| crystal | symmetry | theory | remark | result |
|---|---|---|---|---|
| Cr3Si-type Nb3Pt | - | HSE12s | - | conventional cell volume 136.4 Å³; number of atoms in the cell 8 |
| IrNiSi4 | R-3m | LDA | - | unit-cell volume (hexagonal axes, 18 atoms) 250.6 Å³ |
| indium aluminum nitride InAl4N5 | No. 44 | PET-OMAD-S (machine-learned potential) | - | unit-cell volume 227.1 Å³; number of formula units Z 2 |
| Ti3RuCN3 | No. 160 | r2SCAN | - | unit-cell volume (hexagonal axes) 237.5 Å³; number of atoms in the cell 24 |
| tantalum vanadium nitride Ta5V3N8 | No. 38 | r2SCAN | - | conventional cell volume (32 atoms) 316.4 Å³ |
| BeCu2SiS4 | I-4 | HSE06 | - | cell volume 268.6 Å³; number of formula units Z 2 |
| BaH2 | Pnma | r2SCANh | - | volume of the unit cell (Z = 4) 222.1 Å³ |
| Ta3CuGe2C | Fd-3m | r2SCAN | - | unit cell volume (Z = 16) 1572 Å³; volume per atom 14.04 Å³ |
| ZrPd8 intermetallic | No. 139 | PBEsol | - | volume of the unit cell 270.6 Å³; number of formula units Z 2; volume per atom 15.04 Å³ |
| CuPt-ordered InAlP2 | R3m | LDA | - | unit cell volume (hexagonal axes, 12 atoms) 271.0 Å³ |
| ZrV3Ru4 intermetallic | No. 123 | HSE06 | doubtful | unit-cell volume 115.5 Å³; number of formula units Z 1 |
| Nb2O5 | Pbam | r2SCAN | - | unit cell volume 239.9 Å³; number of atoms in the cell 14 |
| In2GaNAs2 | P3m1 | HSE06 | - | cell volume V (6 atoms) 131.5 Å³ |
| lead tin telluride Pb7SnTe8 | No. 225 | PBEsol | - | unit cell volume 2108 Å³; number of atoms in the cell 64 |
| V2W | P-3m1 | PET-MAD-S 1.6 (machine-learned potential) | - | cell volume V (Z = 1) 43.19 Å³ |
| Y2TiIr3 | P4/mmm | LDA | - | unit cell volume (Z = 1) 103.3 Å³ |